First-principles data

Cs$_2$F$_6$FeK (Fm$\bar{3}$m); r²SCAN+U; vibrational entropy (50 K) 50 J/(mol K); vibrational entropy (100 K) 129 J/(mol K); vibrational entropy (200 K) 251 J/(mol K); vibrational entropy (298 K) 336 J/(mol K); vibrational entropy (600 K) 501 J/(mol K); vibrational entropy (1000 K) 626 J/(mol K)
Ir8Rh, (100) film, about 8 Å thick ({110} on the underlying cubic axes), with Au for the outermost Ir; PBEsol+DMFT; electronic heat capacity coefficient γ 33.651 mJ/(mol K²)
Li2MoTe4 (I-42m), at 3 GPa; PBEsol+DMFT; electronic heat capacity coefficient γ 0.427 mJ/(mol K²)
CoPtY$_2$ (Amm2); r2SCAN; energy above hull 98 meV/atom; cohesive energy 5.33 eV/atom; states at Fermi level 0.79 per eV per atom; unenhanced Sommerfeld coefficient 7.48 mJ/(mol K²); density 8.20 g/cm³; formation energy with spin-orbit coupling -0.664 eV/atom
Ag$_2$CrFSe$_2$ (Pmmn); r2SCAN; energy above hull 224 meV/atom; cohesive energy 3.29 eV/atom; states at Fermi level 0.018 per eV per atom; unenhanced Sommerfeld coefficient 0.24 mJ/(mol K²); density 6.70 g/cm³
BaCu$_3$Se$_3$ (Pm$\bar{3}$n); r2SCAN; energy above hull 16 meV/atom; cohesive energy 3.85 eV/atom; states at Fermi level 0.24 per eV per atom; unenhanced Sommerfeld coefficient 3.99 mJ/(mol K²); density 6.03 g/cm³
GeHfRu$_2$ (P4/mmm); PBEsol (remark: doubtful: the result may have an error that comes from the set-up or the analysis); heat capacity at constant pressure at 300 K 95.56 J/(mol K); entropy at 298.15 K 128.64 J/(mol K)
Ca2Au2Al (C2/m); r2SCAN; energy above hull 43 meV/atom; cohesive energy 3.67 eV/atom; states at Fermi level 0.63 per eV per atom; unenhanced Sommerfeld coefficient 7.45 mJ/(mol K²); density 7.11 g/cm³; formation energy with spin-orbit coupling -0.773 eV/atom
AuGa$_2$Pd$_8$ (C2/m); r2SCAN; energy above hull 8 meV/atom; cohesive energy 4.19 eV/atom; states at Fermi level 0.46 per eV per atom; unenhanced Sommerfeld coefficient 11.8 mJ/(mol K²); density 11.95 g/cm³; formation energy with spin-orbit coupling -0.384 eV/atom
PtRh$_5$V$_2$ (Amm2); r2SCAN; energy above hull 0.0 meV/atom; cohesive energy 5.73 eV/atom; states at Fermi level 0.58 per eV per atom; unenhanced Sommerfeld coefficient 11.04 mJ/(mol K²); density 12.39 g/cm³; formation energy with spin-orbit coupling -0.452 eV/atom
Cl$_2$Zn (Pna2$_1$); r²SCAN+rVV10; isochoric heat capacity (50 K) 27.3 J/(mol K); isochoric heat capacity (100 K) 46.5 J/(mol K); isochoric heat capacity (200 K) 63.9 J/(mol K); isochoric heat capacity (298 K) 69.6 J/(mol K); isochoric heat capacity (600 K) 73.5 J/(mol K); isochoric heat capacity (1000 K) 74.4 J/(mol K) [experimental value: Cl2Zn (phase not stated): heat capacity 71.3 J/(mol K) (298 K)]
Ta$_{14}$VW (Cmmm); r2SCAN; energy above hull 30 meV/atom; cohesive energy 7.76 eV/atom; states at Fermi level 1.05 per eV per atom; unenhanced Sommerfeld coefficient 39.7 mJ/(mol K²); density 16.25 g/cm³; formation energy with spin-orbit coupling -0.009 eV/atom